Computed values

r2SCAN+rVV10 run on MgSb2O6 in P42/mnm finished: shear modulus = 107 GPa, Young's modulus = 272 GPa
r2SCAN+rVV10 run on (XeF2)(N2O4) in P-1 finished: shear modulus = 8.7 GPa, Young's modulus = 21.7 GPa, Poisson ratio = 0.25, density = 3.18 g/cm³, hydrostatic bulk modulus = 13.7 GPa, universal anisotropy index = 1.4
r2SCAN run on ScZr2Al intermetallic in P4/mmm finished: shear modulus = 47.8 GPa, Young's modulus = 122 GPa, Poisson ratio = 0.27, density = 5.03 g/cm³, hydrostatic bulk modulus = 89.0 GPa, universal anisotropy index = 0.41
r2SCAN run on calcium gold phosphide Ca3Au4P2 in C2/m finished: shear modulus = 33.7 GPa, Young's modulus = 88.0 GPa, Poisson ratio = 0.30, density = 8.37 g/cm³, hydrostatic bulk modulus = 68.2 GPa, universal anisotropy index = 0.59
r2SCAN+rVV10 run on Sn3Se2S in P-3m1 finished: shear modulus = 33.0 GPa, Young's modulus = 83.0 GPa, Poisson ratio = 0.26, density = 5.84 g/cm³, hydrostatic bulk modulus = 57.2 GPa, universal anisotropy index = 2.1
r2SCAN+U run on Ba2Zn2Ga2Cr7Sn2O22 in P-3m1 finished: shear modulus = 74.3 GPa, Young's modulus = 191 GPa, Poisson ratio = 0.29, density = 5.84 g/cm³, hydrostatic bulk modulus = 146 GPa, universal anisotropy index = 0.44
r2SCAN+rVV10 run on BaMgSnSb2 in Cmc21 finished: shear modulus = 19.6 GPa, Young's modulus = 49.2 GPa, Poisson ratio = 0.26, density = 5.30 g/cm³, hydrostatic bulk modulus = 31.2 GPa, universal anisotropy index = 0.91
r2SCAN run on platinum zinc boride Pt3ZnB in R-3m finished: shear modulus = 66.6 GPa, Young's modulus = 178 GPa, Poisson ratio = 0.34, density = 15.4 g/cm³, hydrostatic bulk modulus = 184 GPa, universal anisotropy index = 0.61